First-principles data

| Crystal | Symmetry | Functional | Remark | Result |
|---|---|---|---|---|
| Na₂PbO₂ | P2₁2₁2₁ | PBEsol | - | unit cell volume (Z = 4) 333.6 Å³; volume per atom 16.68 Å³ |
| NbCoB₃ | Cmcm | r²SCAN | - | cell volume 173.0 Å³; number of formula units Z 4 |
| Nb₅C₂Ge₂Sn | R3m | r²SCAN | - | conventional cell volume (hexagonal axes) 540.6 Å³; number of formula units Z 3 |
| TaFe2In | Fm-3m | r2SCAN+rVV10 | - | unit cell volume 222.2 Å³; number of formula units Z 4; volume per atom 13.89 Å³ |
| Fr₂AgScBr₂Cl₄ | I4/mmm | r2SCAN+SOC | - | unit-cell volume (Z = 2) 618.4 Å³ |
| tetragonal ZrOS | P4/nmm | r²SCAN | - | unit cell volume 82.67 Å³; number of formula units Z 2 |
| FeZn₂ | I4₁/amd | MACE-MPA-0 (machine-learned potential) | - | conventional cell volume 318.7 Å³; number of atoms in the cell 24 |
| ordered Mg₀.₂₅Hg₀.₂₅Cd₀.₂₅Zn₀.₂₅Te | I-4 | HSE06+D3 | - | cell volume V (16 atoms) 503.4 Å³ |
| GdIBrCl | P-1 | r2SCAN+rVV10 | - | unit cell volume (Z = 2) 295.9 Å³ |
| Mo₃Cr₃Si₂ | R32 | PBE | - | unit-cell volume (hexagonal axes) 316.5 Å³; number of atoms in the cell 24 |
| Sc₄AsTe₄ | I4/m | PBEsol | - | unit cell volume (18 atoms) 462.1 Å³; volume per atom 25.67 Å³ |
| Rb₂MnSe₂O₆ | R-3m | PBE+U | - | conventional cell volume (hexagonal axes) 572.9 Å³; number of atoms in the cell 33; volume per atom 17.36 Å³ |
| Y₂Au₂GeSi | P3m1 | r²SCAN | - | unit cell volume 124.5 Å³; number of formula units Z 1; volume per atom 20.75 Å³ |
| FePdCu₂ | I-4m2 | EAM (force field) | - | unit cell volume (8 atoms) 101.8 Å³ |
| NiSiGe | F-43m | LAK | - | cell volume (12 atoms) 174.9 Å³; volume per atom 14.58 Å³ |
| LiAlGe₂Si₅As₂ | P3m1 | r²SCAN | - | cell volume (Z = 1) 234.3 Å³ |
| ScNi₂Zn | Immm | HSE06 | - | cell volume 108.8 Å³; number of atoms in the cell 8 |
| Sr₂CuO₄ | I4/mmm | optB86b-vdW | - | unit cell volume (Z = 2) 183.8 Å³; volume per atom 13.13 Å³ |
| SiCN₂ | Pmn2₁ | MACE-MPA-0 (machine-learned potential) | - | volume of the conventional unit cell (Z = 2) 75.96 Å³; volume per atom 9.495 Å³ |
| La₂N | R-3m | r2SCAN+D4 | - | conventional cell volume (hexagonal axes, 9 atoms) 236.2 Å³ |
| Ti₂TaAl₃ | Pmmm | SevenNet-0 (machine-learned potential) | - | unit-cell volume 98.56 Å³; number of formula units Z 1; volume per atom 16.43 Å³ |
| EuPb₃ | P4/mmm | SevenNet-l3i5 (machine-learned potential) | - | unit-cell volume (Z = 1) 124.5 Å³ |
| Zn₂Ga₃Al₂ | Immm | r²SCAN | - | unit cell volume 240.5 Å³; number of formula units Z 2 |
| WCoIr₂ | Cmcm | r²SCAN | - | volume of the unit cell (16 atoms) 218.9 Å³ |
| Mn3WO6 | R-3 | PET-OMat-S (machine-learned potential) | not the ground state | unit cell volume (hexagonal axes, 60 atoms) 753.8 Å³ |
| Sc3AlPb | Pm-3m | PBEsol | - | cell volume 129.3 Å³; number of formula units Z 1 |
| Pt₂GaSb | Pmn2₁ | r2SCAN+rVV10 | - | unit cell volume (Z = 2) 142.2 Å³ |
| TiNi₂Al | Fm-3m | PET-OMat-S (machine-learned potential) | - | conventional cell volume (Z = 4) 204.0 Å³ |
| Al₃AsSb₂ | Imm2 | PET-MAD-S 1.6+D3(BJ) (machine-learned potential) | - | unit cell volume 321.3 Å³; number of atoms in the cell 12 |
| VOCl | Pmmn | PBE+D3(BJ) | - | unit cell volume 96.89 Å³; number of atoms in the cell 6; volume per atom 16.15 Å³ |
| Sc₂Ni₂Ge₃ | Cmcm | PBEsol | - | unit-cell volume (28 atoms) 432.0 Å³ |
| NbMoO₄ | Pmn2₁ | PET-MAD-S 1.6 (machine-learned potential) | - | cell volume V (Z = 2) 136.6 Å³ |